Laboratory data

Experiments find that Sc has a Sommerfeld coefficient of 10.334 mJ/(mol K²).
Experiments find that Ta has a Sommerfeld coefficient of 6.2 mJ/(mol K²).
Experiments find that YbCu2Si2 has a Sommerfeld coefficient of 135 mJ/(mol K²).
Experiments find that La (α) has a Sommerfeld coefficient of 9.4 mJ/(mol K²).
Experiments find that UPd2Sn (Pnma, YPd2Si type, low-temperature C/T, lowest T or extrapolated to 0 K) has a Sommerfeld coefficient of 80 mJ/(mol K²).
Experiment gives CeNi a Sommerfeld coefficient of 65 mJ/(mol K²).
Experiments find that UPt2Si2 (P4/nmm, CaBe2Ge2 type, low-temperature C/T, lowest T or extrapolated to 0 K) has a Sommerfeld coefficient of 35 mJ/(mol K²).
Experiments find that Li2Pt3B (P4332, cubic, fit above Tc) has a Sommerfeld coefficient of 7.02 mJ/(mol K²).